{"formula": "ZrGaKCl6", "sg": "No. 102", "xc": "r2SCAN+rVV10", "energy above the convex hull [meV/atom]": 79, "energy of cohesion [eV per atom]": 3.87, "density [g/cm^3]": 2.45}
{"formula": "Rb3AgPu2Se6", "sg": "C2/m", "xc": "r2SCAN+rVV10", "energy above the convex hull [meV/atom]": 59, "energy of cohesion [eV per atom]": 3.83, "density [g/cm^3]": 6.10, "E_form (SOC) [eV per atom]": -1.397}
{"formula": "GaCeRbS4", "sg": "No. 11", "xc": "r2SCAN+rVV10", "energy above the convex hull [meV/atom]": 71, "energy of cohesion [eV per atom]": 4.47, "density [g/cm^3]": 3.91}
{"formula": "HfGeVO6", "sg": "No. 102", "xc": "r2SCAN+U", "energy above the convex hull [meV/atom]": 75, "density [g/cm^3]": 6.97, "E_form (SOC) [eV per atom]": -2.696}
{"formula": "Ag2TlCsF6", "sg": "No. 146", "xc": "r2SCAN", "energy above the convex hull [meV/atom]": 60, "energy of cohesion [eV per atom]": 3.24, "density [g/cm^3]": 5.95, "E_form (SOC) [eV per atom]": -1.847}
{"formula": "EuRbCl3", "sg": "No. 62", "xc": "r2SCAN+rVV10", "energy above the convex hull [meV/atom]": 38, "energy of cohesion [eV per atom]": 4.03, "density [g/cm^3]": 3.56}
{"formula": "RhCeSr2O6", "sg": "No. 14", "xc": "r2SCAN", "energy above the convex hull [meV/atom]": 25, "energy of cohesion [eV per atom]": 5.65, "density [g/cm^3]": 6.11}
{"formula": "AmBaKO4", "sg": "No. 107", "xc": "r2SCAN", "remark": "One compound that might be among its lowest competing phases, Ba17Am11O42 (structure by analogy, space group P-1, with 70 atoms in its primitive cell), went uncalculated, so the energy above the hull may be too low", "energy above the convex hull [meV/atom]": 0.0}